Simulation summary

Task: estimate the r2SCAN+U result for LiNbO3-type FeScO3 (R3c) (at 300 K).
Answer: 50% thermal conductivity accumulation frequency 85 cm⁻¹ and 90% thermal conductivity accumulation frequency 237 cm⁻¹

Task: estimate the r2SCAN+rVV10 result for CdS4Y2 thiospinel (temp. 600 K).
Answer: 50% thermal conductivity accumulation frequency 30 cm⁻¹ and 90% thermal conductivity accumulation frequency 116 cm⁻¹

Task: estimate the r2SCAN result for Al2MnSSe3 (P1) (temp. 600 K).
Answer: 50% thermal conductivity accumulation frequency 39 cm⁻¹ and 90% thermal conductivity accumulation frequency 82 cm⁻¹

Q: What does r2SCAN+U give for MnO4Sn (I-4m2) (temp. 600 K)?
A: The 50% thermal conductivity accumulation frequency is 90 cm⁻¹ and the 90% thermal conductivity accumulation frequency is 256 cm⁻¹.

Task: estimate the r2SCAN result for AsCrTe (Pca2_1) (temp. 600 K).
Answer: 50% thermal conductivity accumulation frequency 60 cm⁻¹ and 90% thermal conductivity accumulation frequency 89 cm⁻¹

Q: What does r2SCAN give for KNa2P3O9 (P-1) (at 300 K)?
A: The 50% thermal conductivity accumulation frequency is 45 cm⁻¹ and the 90% thermal conductivity accumulation frequency is 130 cm⁻¹.

Task: estimate the r2SCAN result for As4Hf2Ni4Zr (Pm) (temp. 300 K).
Answer: 50% thermal conductivity accumulation frequency 50 cm⁻¹ and 90% thermal conductivity accumulation frequency 100 cm⁻¹

Task: estimate the r2SCAN result for AlO6Sc3 (R-3) (temp. 600 K).
Answer: 50% thermal conductivity accumulation frequency 102 cm⁻¹ and 90% thermal conductivity accumulation frequency 254 cm⁻¹

Task: estimate the r2SCAN result for Al2Cr3CuS8 (R3m) (temp. 600 K).
Answer: 50% thermal conductivity accumulation frequency 47 cm⁻¹ and 90% thermal conductivity accumulation frequency 112 cm⁻¹

Q: What does r2SCAN+U give for B4FeO7 (P2_1/m) (temp. 600 K)?
A: The 50% thermal conductivity accumulation frequency is 137 cm⁻¹ and the 90% thermal conductivity accumulation frequency is 715 cm⁻¹.

Q: What does r2SCAN give for Cs2O4Zn3 (Ibam) (temp. 300 K)?
A: The 50% thermal conductivity accumulation frequency is 53 cm⁻¹ and the 90% thermal conductivity accumulation frequency is 195 cm⁻¹.

Task: estimate the r2SCAN result for CuEuO6Te (P-31c) (temp. 600 K).
Answer: 50% thermal conductivity accumulation frequency 68 cm⁻¹ and 90% thermal conductivity accumulation frequency 215 cm⁻¹